Calculated properties

crystal, symmetry, lab value, theory, remark, enthalpy of formation [eV/atom]
YSi2, "P6/mmm, No. 191", -, r2SCAN+D3(BJ)+SOC, -, -0.6
BeRb3H5, "I4/mcm, No. 140", -, r2SCAN, -, -0.3
CaEu2AsBr3, P4/mmm, -, r2SCAN+rVV10, -, -2.0
TiSi4C5, "I-4, No. 82", -, revTPSS, -, -0.2
BeMg2B2C3, "Amm2, No. 38", -, r2SCAN+rVV10, -, 0.0
Rb3AcNp2O9, P-3m1, -, r2SCAN, -, -2.9
fluorite-type CoSi2, Fm-3m, formation enthalpy = -103 kJ/mol, RPBE, -, -0.4
Mg3Rh4Ga, P4/mmm, -, r2SCAN, -, -0.6
MnCs3H5, "I4/mcm, No. 140", -, r2SCAN, -, -0.3
VNi2AgS4, "P-42m, No. 111", -, r2SCAN, -, -0.6
carlinite (Tl2S), -, "Tl2S (R-3): formation enthalpy = -22.7 kcal/mol, or -0.328 eV/atom (298 K)", rev-vdW-DF2, -, -0.4
YSb3Se6, "P21/m, No. 11", -, r2SCAN+rVV10, -, -0.8
CrLu2O6, "P212121, No. 19", -, r2SCAN, -, -2.9
AlAsO4, "Cmcm, No. 63", AlAsO4 (P3121): formation enthalpy = -1431.1 kJ/mol (298.15 K), HSE06, -, -2.0
MgScCu2, P4/mmm, -, HSE06, doubtful: it includes the strain energy of another functional's geometry, -0.2
SnPtSb, "P21/c, No. 14", -, r2SCAN, -, -0.5
Cs2AgRhF6, Fm-3m, -, r2SCAN, -, -2.3
Sn4Cd2SeS5, "Amm2, No. 38", -, r2SCAN+rVV10, -, -0.5
Ca2Rh, C2/m, -, r2SCAN, -, -0.3
MgZr2Zn, Cm, -, r2SCAN, -, -0.1
Al9LaSr2, "R-3m, No. 166", -, OFR2, doubtful: it includes the strain energy of another functional's geometry, -0.3
Sc3In3TiSe8, R-3m, -, r2SCAN+rVV10, -, -1.3
Sc3IrGa2, P4/mmm, -, r2SCAN, -, -0.8
BaYIn2, P4/mmm, -, r2SCAN, -, -0.6